According to HSE, Zn$_3$Al [C2/m, monoclinic] has a unit cell volume (Z = 2) of 125.5 Å³.